Calculations on Sc4STe5 (space group C2/m) with HSE yield a unit cell volume of 561.9 Å³, a number of atoms in the cell of 20 and a volume per atom of 28.09 Å³.
With HSE, we obtain for CdHgSTe (space group R3m) a unit cell volume (hexagonal axes, 24 atoms) of 727.2 Å³.
With r²SCAN, we obtain for CaAg2(CN)4 (space group P2/m) a unit-cell volume (11 atoms) of 205.4 Å³.
With GGA-PBEsol, we obtain for SrAg2GeS2Se2 (space group C2) a unit cell volume (16 atoms) of 371.8 Å³.
With HSE, we obtain for SnSiO4 (space group I41/amd) a unit cell volume (24 atoms) of 252.5 Å³.
Calculations on Y4Ni3FeO12 (space group P-1) with r2SCAN+U yield a conventional cell volume (20 atoms) of 216.4 Å³.
With HSEsol, we obtain for K7Ba8CuNb8S32 (space group P1) a unit cell volume of 1590 Å³ and a number of formula units Z of 1.
With HSE, we obtain for YWO4 (space group C2/c) a conventional cell volume (Z = 4) of 288.6 Å³ and a volume per atom of 12.02 Å³.
Calculations on BaHg3Sb (space group I4mm) with r2SCAN+rVV10 yield a unit cell volume of 294.2 Å³ and a number of atoms in the cell of 10.
Calculations on Y2PSb (space group P4/mmm) with LDA+U yield a unit cell volume of 99.38 Å³ and a number of formula units Z of 1.
Calculations on CaZn2Cu3 (space group Cmmm) with GGA-PBEsol yield a volume of the unit cell of 184.7 Å³ and a number of formula units Z of 2.
With GGA-PBEsol, we obtain for InGa3O6 (space group R3) a cell volume (hexagonal axes) of 311.9 Å³ and a number of formula units Z of 3.